Computed values

At the r2SCAN level, BaCu2(PO4)2 [P-1] shows a ratio of bulk modulus to shear modulus of 1.73, a compressional wave velocity of 5.01 km s⁻¹, a transverse acoustic velocity of 2.86 km s⁻¹, an average acoustic velocity of 3.18 km s⁻¹, a Debye temperature θ$_D$ of 409 K and a κ$_L$,min of 1.1 W/(m K).
According to r2SCAN, Rb$_2$CdPu$_3$O$_{12}$ [P1] has a net spin moment of 0.1 Bohr magnetons per atom.
At the r2SCAN+rVV10 with HSE06 band edges level, P4/nmm ThOS(001) grown on Pm$\bar{3}$m SrTiO$_3$(100) shows an E$_v$(ThOS) - E$_v$(SrTiO$_3$) of -0.352 eV and an E$_c$(ThOS) - E$_c$(SrTiO$_3$) of -1.84 eV.
According to r2SCAN, TiNbGa [P6$_3$/mmc] has a ρλ along the worst axis of 27.5 ×10⁻¹⁶ Ω m².